{"formula": "CoInZnZr", "sg": "F-43m", "xc": "DFT (r2SCAN)", "number of electrons in occupied 4d states per Zr atom": 3.5, "band center ε_4d − E_F of occupied Zr states [eV]": -2.51, "number of electrons in occupied 3d states per Co atom": 7.9, "band center ε_3d − E_F of occupied Co states [eV]": -2.23, "number of electrons in occupied 3d states per Zn atom": 9.9, "band center ε_3d − E_F of occupied Zn states [eV]": -8.18}
{"formula": "KPSe5Ti", "sg": "C2/m", "case": "(001) face, film thickness 13.1 Å", "xc": "PET-OMAD-S (machine-learned potential)", "surface formation energy [J m-2]": 0.1}
{"formula": "Sr2ZnTe2F2", "sg": "P-4m2", "case": "+2.4% biaxial strain in the (100) plane", "xc": "DD-RSH-CAM", "calculated energy gap [eV]": 2.9}
{"formula": "ZrNbMn4", "sg": "R3m", "xc": "DFT (r2SCAN)", "B_0 [GPa]": 87}
{"formula": "Mn3NRh antiperovskite", "xc": "DFT (PBEsol)", "intrinsic resistivity at 300 K [uOhm cm]": 42}
{"formula": "Li4Dy3YS8", "sg": "R-3m", "xc": "DFT (r2SCAN)", "m_e* (DOS) [m₀]": 1.1, "CB effective density of states at 300 K [cm⁻³]": 3e+19, "energy distance from the lowest conduction band to the next [eV]": 0.00, "effective mass (holes) [m₀]": 0.96, "DOS effective mass m*_DOS (holes) [m₀]": 2.7, "300 K effective density of valence-band states N_V [cm⁻³]": 1.1e+20}
{"formula": "F5HNa6", "sg": "C2/m", "xc": "DFT (r2SCAN)", "energy above hull (E_hull) [meV/atom]": 3, "cohesive energy E_c [eV/atom]": 3.60, "mass per unit volume [g/cm³]": 2.63}
{"formula": "LaO3Sr2", "sg": "I4/mmm", "xc": "r2SCAN+rVV10, from the optical spectrum", "plasma frequency of the Drude term [eV]": 4.07}